Calculated properties

| crystal | space group | theory | result |
|---|---|---|---|
| WO3 | P6mm | r²SCAN | volume of the unit cell 182.3 Å³; number of atoms in the cell 12 |
| tetragonal PtPbO₄ | I4₁md | r²SCAN | unit cell volume (24 atoms) 299.5 Å³ |
| WHfTiS6 | P312 | PET-OMat-S (machine-learned potential) | unit cell volume (9 atoms) 176.1 Å³ |
| rhombohedral WCuCl₆ | R3 | r2SCAN+rVV10 | unit cell volume (hexagonal axes, Z = 3) 558.5 Å³; volume per atom 23.27 Å³ |
| rhombohedral Hf₂Sc₂CsN₅ | R-3m | r²SCAN | volume of the conventional unit cell (hexagonal axes) 410.1 Å³; number of formula units Z 3; volume per atom 13.67 Å³ |
| Cd2ZnS3 | Cmc21 | GGA-PBEsol | unit-cell volume 545.7 Å³; number of formula units Z 4; volume per atom 22.74 Å³ |
| Pb3ZrTiSnO9 | Pm | GGA-PBEsol | conventional cell volume (15 atoms) 203.4 Å³ |
| orthorhombic HfGe₃ | Pmma | r²SCAN | conventional cell volume (8 atoms) 167.5 Å³; volume per atom 20.94 Å³ |
| Rb2TiF4Cl2 | C2/m | TM | unit-cell volume 358.4 Å³; number of formula units Z 2 |
| tetragonal Cu₂MnSc | P4/mmm | GGA-PBEsol | conventional cell volume 54.65 Å³; number of formula units Z 1 |
| LuCdF5 | P21/c | PBE0 | unit cell volume (Z = 4) 358.1 Å³; volume per atom 12.79 Å³ |
| monoclinic K₄(CO₃)₂·3H₂O | C2/c | r2SCANh | unit cell volume 985.3 Å³; number of formula units Z 4 |
| trigonal ditantalum nitride | P-3m1 | GGA-PBE | unit-cell volume (Z = 1) 40.73 Å³; volume per atom 13.58 Å³ |
| Sb2Se3 | C2/m | SevenNet-0+D3(BJ) (machine-learned potential) | cell volume 512.9 Å³; number of atoms in the cell 20 |
| antiperovskite Li₃SH | - | SCAN+rVV10 | cell volume (5 atoms) 53.46 Å³ |
| monoclinic In₂Mg₂Se₅ | C2 | r2SCAN+rVV10 | cell volume 500.9 Å³; number of atoms in the cell 18; volume per atom 27.83 Å³ |